Within r2SCAN, Tm5Pd2Tl [No. 140] is found to have a cell volume (Z = 4) of 785.0 Å³.

ZrSnSe4 [No. 44] was studied in r2SCAN, where its volume of the unit cell equals 333.4 Å³, its number of formula units Z equals 2 and its volume per atom equals 27.78 Å³.